First-principles data

Ba$_{2}$CoTeO$_{6}$ [Fm-3m]
functional: r2SCAN+U
quadrupole coupling size (O): 7.92 MHz
highest NQR line (O): 2.37 MHz

In$_{2}$BiSb [P-4m2]
functional: r2SCAN+rVV10
quadrupole coupling size (Bi): 11.3 MHz
highest NQR line (Bi): 1.88 MHz
field gradient Vzz (Sb): -0.64 ×10²¹ V/m²
field gradient's asymmetry (Sb): 0.00
quadrupole coupling size (Sb): 8.39 MHz
highest NQR line (Sb): 2.52 MHz

TiSbS$_{2}$ [R-3m]
functional: DFT (r2SCAN)
quadrupole coupling size (Sb): 339 MHz
highest NQR line (Sb): 102 MHz
field gradient Vzz (S): 5.76 ×10²¹ V/m²
field gradient's asymmetry (S): 0.00
quadrupole coupling size (S): 9.66 MHz
highest NQR line (S): 4.83 MHz

Cs2TeBr4Cl2 [I4/mmm]
functional: r2SCAN+rVV10
quadrupole coupling size (Cl): 32.1 MHz
highest NQR line (Cl): 16.0 MHz

AlTiN$_{2}$ [P4/mmm]
functional: DFT (r2SCAN)
quadrupole coupling size (Ti): 12.8 MHz
highest NQR line (Ti): 2.73 MHz

HfZrNi$_{2}$Pd$_{2}$In$_{2}$ [P-4m2]
functional: DFT (r2SCAN)
quadrupole coupling size (Zr): 0.262 MHz
highest NQR line (Zr): 0.079 MHz
field gradient Vzz (Ni): -0.05 ×10²¹ V/m²
field gradient's asymmetry (Ni): 0.60
quadrupole coupling size (Ni): 0.207 MHz
highest NQR line (Ni): 0.109 MHz

SrCaCu$_{2}$Ge$_{2}$ [P-3m1]
functional: DFT (r2SCAN)
quadrupole coupling size (Ca): 0.802 MHz
highest NQR line (Ca): 0.172 MHz
field gradient Vzz (Cu): 3.57 ×10²¹ V/m²
field gradient's asymmetry (Cu): 0.00
quadrupole coupling size (Cu): 19.0 MHz
highest NQR line (Cu): 9.50 MHz

BaSrNi$_{2}$As$_{4}$ [Amm2]
functional: DFT (r2SCAN)
quadrupole coupling size (Sr): 3.29 MHz
highest NQR line (Sr): 0.545 MHz

NiN2S2 [C2/m]
functional: r2SCAN+rVV10
quadrupole coupling size (N): 5.69 MHz
highest NQR line (N): 4.28 MHz
field gradient Vzz (S): -3.12 ×10²¹ V/m²
field gradient's asymmetry (S): 0.01
quadrupole coupling size (S): 5.24 MHz
highest NQR line (S): 2.62 MHz

Ba2IrN2 [I4/mmm]
functional: DFT (r2SCAN)
quadrupole coupling size (N): 3.27 MHz
highest NQR line (N): 2.45 MHz

SrRu$_{2}$C$_{2}$ [Fddd]
functional: DFT (r2SCAN)
quadrupole coupling size (Ru): 63.1 MHz
highest NQR line (Ru): 18.0 MHz
field gradient Vzz (C): -1.70 ×10²¹ V/m²
field gradient's asymmetry (C): 0.86

C$_{6}$H$_{6}$CuN$_{2}$O$_{4}$ [C2/c]
functional: r2SCAN+rVV10
quadrupole coupling size (N): 3.08 MHz
highest NQR line (N): 2.44 MHz

Cs$_{2}$TiP$_{2}$ [Ibam]
functional: r2SCAN+rVV10
quadrupole coupling size (Ti): 31.2 MHz
highest NQR line (Ti): 6.70 MHz
field gradient Vzz (P): 4.02 ×10²¹ V/m²
field gradient's asymmetry (P): 0.25

In$_{2}$AlCrS$_{6}$ [C2/c]
functional: DFT (r2SCAN)
quadrupole coupling size (Al): 4.25 MHz
highest NQR line (Al): 1.27 MHz
field gradient Vzz (Cr): 1.75 ×10²¹ V/m²
field gradient's asymmetry (Cr): 0.18
quadrupole coupling size (Cr): 6.35 MHz
highest NQR line (Cr): 3.19 MHz

Zr$_{3}$Pd$_{3}$Zn$_{2}$ [P6$_{3}$/mcm]
functional: DFT (r2SCAN)
quadrupole coupling size (Pd): 39.1 MHz
highest NQR line (Pd): 10.8 MHz
field gradient Vzz (Zn): 0.93 ×10²¹ V/m²
field gradient's asymmetry (Zn): 0.00
quadrupole coupling size (Zn): 2.74 MHz
highest NQR line (Zn): 0.821 MHz

CsRb2RuF6 [Pmmn]
functional: DFT (r2SCAN)
quadrupole coupling size (Rb): 13.7 MHz
highest NQR line (Rb): 7.01 MHz
field gradient Vzz (Ru): -21.3 ×10²¹ V/m²
field gradient's asymmetry (Ru): 0.12
quadrupole coupling size (Ru): 236 MHz
highest NQR line (Ru): 70.7 MHz

Hf2CoSb [P21/m]
functional: DFT (r2SCAN)
quadrupole coupling size (Sb): 25.5 MHz
highest NQR line (Sb): 7.56 MHz

SrBiOsO6 [P-31c]
functional: DFT (r2SCAN)
quadrupole coupling size (Bi): 179 MHz
highest NQR line (Bi): 29.9 MHz
field gradient Vzz (O): -5.16 ×10²¹ V/m²
field gradient's asymmetry (O): 0.90
quadrupole coupling size (O): 3.19 MHz
highest NQR line (O): 0.859 MHz

La$_{3}$MgCo [C2/m]
functional: DFT (r2SCAN)
quadrupole coupling size (Co): 36.8 MHz
highest NQR line (Co): 7.30 MHz

Hf$_{2}$Cu$_{2}$Zn [P4/mbm]
functional: DFT (r2SCAN)
quadrupole coupling size (Cu): 11.6 MHz
highest NQR line (Cu): 5.87 MHz
field gradient Vzz (Zn): 4.77 ×10²¹ V/m²
field gradient's asymmetry (Zn): 0.00
quadrupole coupling size (Zn): 14.1 MHz
highest NQR line (Zn): 4.22 MHz

MgCrO3 [P-1]
functional: r2SCAN+U
quadrupole coupling size (Cr): 24.8 MHz
highest NQR line (Cr): 13.0 MHz

CsLiF$_{2}$ [C2/c]
functional: DFT (r2SCAN)
quadrupole coupling size (Li): 0.099 MHz
highest NQR line (Li): 0.050 MHz

SrPuGe [P4/nmm]
functional: DFT (r2SCAN)
quadrupole coupling size (Ge): 1.50 MHz
highest NQR line (Ge): 0.249 MHz

YSeBr [Pmmn]
functional: r2SCAN+rVV10
quadrupole coupling size (Br): 67.6 MHz
highest NQR line (Br): 34.5 MHz

Ba$_{2}$Au$_{2}$AsP [P-6m2]
functional: r2SCAN+rVV10
quadrupole coupling size (As): 128 MHz
highest NQR line (As): 63.8 MHz
field gradient Vzz (P): -8.31 ×10²¹ V/m²
field gradient's asymmetry (P): 0.00

Ca$_{2}$InSbN [P4/mmm]
functional: DFT (r2SCAN)
quadrupole coupling size (In): 307 MHz
highest NQR line (In): 51.2 MHz
field gradient Vzz (Sb): -16.2 ×10²¹ V/m²
field gradient's asymmetry (Sb): 0.00
quadrupole coupling size (Sb): 213 MHz
highest NQR line (Sb): 63.9 MHz

Ba$_{2}$CuZrSe$_{5}$ [Cmc2$_{1}$]
functional: r2SCAN+rVV10
quadrupole coupling size (Zr): 25.4 MHz
highest NQR line (Zr): 7.46 MHz

Cs2TaCl4F2 [C2/m]
functional: r2SCAN+rVV10
quadrupole coupling size (Ta): 1228 MHz
highest NQR line (Ta): 263 MHz
field gradient Vzz (F): 2.08 ×10²¹ V/m²
field gradient's asymmetry (F): 0.13

Na$_{2}$LiAs [P6$_{3}$/mmc]
functional: DFT (r2SCAN)
quadrupole coupling size (Li): 0.269 MHz
highest NQR line (Li): 0.134 MHz
field gradient Vzz (As): 5.33 ×10²¹ V/m²
field gradient's asymmetry (As): 0.00
quadrupole coupling size (As): 40.1 MHz
highest NQR line (As): 20.0 MHz

UIrB3 [P63/mmc]
functional: DFT (r2SCAN)
quadrupole coupling size (B): 0.761 MHz
highest NQR line (B): 0.434 MHz

NiMnTe$_{6}$ [R-3]
functional: DFT (r2SCAN)
quadrupole coupling size (Mn): 13.5 MHz
highest NQR line (Mn): 4.05 MHz
field gradient Vzz (Te): 25.7 ×10²¹ V/m²
field gradient's asymmetry (Te): 0.84

Sc$_{2}$Cu$_{3}$Ga [R-3m]
functional: DFT (r2SCAN)
quadrupole coupling size (Cu): 7.76 MHz
highest NQR line (Cu): 4.15 MHz
field gradient Vzz (Ga): 2.31 ×10²¹ V/m²
field gradient's asymmetry (Ga): 0.00
quadrupole coupling size (Ga): 9.55 MHz
highest NQR line (Ga): 4.78 MHz